Computed values

At the r2SCAN+rVV10 level, ZnInGaTe2Se2 (P1) (at 600 K) shows a median heat-carrier MFP of 47 nm, a median group speed of heat-conducting phonon modes of 1.9 km/s and a median lifetime of heat-carrying phonons of 22 ps. According to r2SCAN+U, orthorhombic Ga2MnO8Te (Cmmm) (T/K = 300) has a median heat-carrier MFP of 63 nm, a median group speed of heat-conducting phonon modes of 4.1 km/s and a median lifetime of heat-carrying phonons of 12 ps. At the r2SCAN level, SrCa5O6 (C2/m) (at 300 K) shows a median heat-carrier MFP of 48 nm, a median group speed of heat-conducting phonon modes of 4.1 km/s and a median lifetime of heat-carrying phonons of 9.7 ps. At the r2SCAN level, monoclinic Ca2YbRuO6 (calcium ytterbium ruthenium oxide) (P21/c) (T/K = 600) shows a median heat-carrier MFP of 17 nm, a median group speed of heat-conducting phonon modes of 3.2 km/s and a median lifetime of heat-carrying phonons of 3.7 ps. According to r2SCAN, triclinic BBeLiO3 (P-1) (T/K = 600) has a median heat-carrier MFP of 23 nm, a median group speed of heat-conducting phonon modes of 4.5 km/s and a median lifetime of heat-carrying phonons of 4.1 ps. At the r2SCAN level, tetragonal BaNd2PtO5 (barium neodymium platinum oxide) (P4/mbm) (T/K = 600) shows a median heat-carrier MFP of 3.6 nm, a median group speed of heat-conducting phonon modes of 2.3 km/s and a median lifetime of heat-carrying phonons of 1.9 ps. At the r2SCAN level, orthorhombic Sr2Ga2O5 (strontium gallium oxide) (Pbca) (T/K = 600) shows a median heat-carrier MFP of 18 nm, a median group speed of heat-conducting phonon modes of 3.1 km/s and a median lifetime of heat-carrying phonons of 5.8 ps. At the r2SCAN level, cubic SrLa2O4 (strontium lanthanum oxide) (Fd-3m) (T/K = 600) shows a median heat-carrier MFP of 41 nm, a median group speed of heat-conducting phonon modes of 2.4 km/s and a median lifetime of heat-carrying phonons of 17 ps. According to r2SCAN, CuMnIn4S8 (R3m) (at 600 K) has a median heat-carrier MFP of 31 nm, a median group speed of heat-conducting phonon modes of 2.5 km/s and a median lifetime of heat-carrying phonons of 9.9 ps. According to r2SCAN, Sr2GdNbO6 (P21/c) (at 300 K) has a median heat-carrier MFP of 18 nm, a median group speed of heat-conducting phonon modes of 2.7 km/s and a median lifetime of heat-carrying phonons of 6.0 ps. According to r2SCAN, monoclinic Ni3PtSi4 (nickel platinum silicide) (P21/m) (T/K = 600) has a median heat-carrier MFP of 24 nm, a median group speed of heat-conducting phonon modes of 3.0 km/s and a median lifetime of heat-carrying phonons of 7.3 ps. According to r2SCAN+U, monoclinic B4FeO7 (P21/m) (T/K = 300) has a median heat-carrier MFP of 28 nm, a median group speed of heat-conducting phonon modes of 4.9 km/s and a median lifetime of heat-carrying phonons of 5.9 ps. At the r2SCAN level, orthorhombic GeRuS (Pmn21) (T/K = 300) shows a median heat-carrier MFP of 94 nm, a median group speed of heat-conducting phonon modes of 3.4 km/s and a median lifetime of heat-carrying phonons of 25 ps. According to r2SCAN, Pd2Sc2O7 (Fd-3m) (at 600 K) has a median heat-carrier MFP of 54 nm, a median group speed of heat-conducting phonon modes of 4.3 km/s and a median lifetime of heat-carrying phonons of 8.7 ps. According to r2SCAN+rVV10, orthorhombic SrCaMgBi2 intermetallic (Cmc21) (T/K = 600) has a median heat-carrier MFP of 13 nm, a median group speed of heat-conducting phonon modes of 1.8 km/s and a median lifetime of heat-carrying phonons of 7.3 ps. According to r2SCAN, tetragonal Ag4O4Si (P42/n) (T/K = 300) has a median heat-carrier MFP of 3.0 nm and a median group speed of heat-conducting phonon modes of 1.4 km/s. At the r2SCAN level, tetragonal Zn3Ga2Cr12S24 (zinc gallium chromium sulfide) (I-4m2) (T/K = 300) shows a median heat-carrier MFP of 240 nm, a median group speed of heat-conducting phonon modes of 3.3 km/s and a median lifetime of heat-carrying phonons of 52 ps. At the r2SCAN+U+rVV10 level, monoclinic CoMn5O12 (cobalt manganese oxide) (C2/m) (T/K = 600) shows a median heat-carrier MFP of 31 nm, a median group speed of heat-conducting phonon modes of 5.2 km/s and a median lifetime of heat-carrying phonons of 5.7 ps. According to r2SCAN, tetragonal SrRhGe3 (strontium rhodium germanide) (I4mm) (T/K = 300) has a median heat-carrier MFP of 14 nm, a median group speed of heat-conducting phonon modes of 2.1 km/s and a median lifetime of heat-carrying phonons of 6.5 ps. At the r2SCAN+rVV10 level, tetragonal Br4OW (I4) (T/K = 300) shows a median heat-carrier MFP of 13 nm, a median group speed of heat-conducting phonon modes of 2.5 km/s and a median lifetime of heat-carrying phonons of 5.9 ps. At the r2SCAN+rVV10 level, MgGaAlTe2Se2 (P1) (at 600 K) shows a median heat-carrier MFP of 42 nm, a median group speed of heat-conducting phonon modes of 2.0 km/s and a median lifetime of heat-carrying phonons of 20 ps. According to r2SCAN, orthorhombic CdGeN2 (Pna21) (T/K = 300) has a median heat-carrier MFP of 500 nm, a median group speed of heat-conducting phonon modes of 3.1 km/s and a median lifetime of heat-carrying phonons of 120 ps. At the r2SCAN+rVV10 level, monoclinic TcCl3 (technetium chloride) (C2/m) (T/K = 300) shows a median heat-carrier MFP of 48 nm, a median group speed of heat-conducting phonon modes of 2.7 km/s and a median lifetime of heat-carrying phonons of 15 ps. At the r2SCAN+U level, trigonal NiO6TeZr (P-31c) (T/K = 300) shows a median heat-carrier MFP of 22 nm, a median group speed of heat-conducting phonon modes of 3.1 km/s and a median lifetime of heat-carrying phonons of 6.5 ps.